Hf2Ag [I4/mmm, No. 139], (103) facet, slab: large
functional: r2SCAN meta-GGA
DFT-r2SCAN adsorption energy of atomic fluorine: -2.789 eV

HfZr4N5 [I4/m], (310) surface
functional: r2SCAN meta-GGA
DFT-r2SCAN adsorption energy of atomic fluorine: -2.723 eV

FeCoAl2 [P4/mmm, No. 123], (111) facet
functional: r2SCAN meta-GGA
DFT-r2SCAN adsorption energy of atomic fluorine: -1.095 eV